Simulation summary

Compound & Functional & Remark & Electron barrier [eV] & Hole barrier [eV] \\
\hline
Im-3m Mo(110) on R-3m Tl2O(0001) & r²SCAN+rVV10 with HSE06 band edges & this method failed a lab check: a barrier's change between two metals on one substrate & -0.248 & 1.21 \\
Im-3m Ta(110) on R-3 CaSnO3(10-14) & r²SCAN+rVV10 with HSE06 band edges & this method failed a lab check: a barrier's change between two metals on one substrate & 0.819 & 3.98 \\
P-3m1 Ag2F(10-10) on P42/mnm GeO2(100) & r²SCAN+rVV10 with HSE06 band edges & this method failed a lab check: a barrier's change between two metals on one substrate & 0.205 & 3.54 \\
C15 PrPt$_{2}$(111)/trigonal BaMg$_{2}$Sb$_{2}$(0001) interface & r²SCAN+rVV10 with HSE06 band edges & this method failed a lab check: a barrier's change between two metals on one substrate; 4f levels left out & 0.601 & 0.565 \\
delafossite PtCoO$_{2}$(01-12)/stannite-type Cu$_{2}$CdSnTe$_{4}$(101) interface & r²SCAN+rVV10 with HSE06 band edges & this method failed a lab check: a barrier's change between two metals on one substrate & 0.160 & 0.352 \\
CsCl-type TbMg(110)/tetragonal Ag$_{2}$BaGeS$_{4}$(110) interface & r²SCAN+rVV10 with HSE06 band edges & this method failed a lab check: a barrier's change between two metals on one substrate; 4f levels left out & 0.36 & 1.26 \\
Tb on GaSb(110) & r²SCAN with HSE06 band edges & this method failed a lab check: a barrier's change between two contacts on one III–V crystal; this method failed a lab check: a barrier's change between two nitrides or other such compounds on Si or Ge; 4f levels left out & 0.309 & 0.228 \\
Pnma NiSi(001) on P-6m2 InSe(0001) & r²SCAN+rVV10 with HSE06 band edges & this method failed a lab check: a barrier's change between two metals on one substrate & -0.25 & 1.35 \\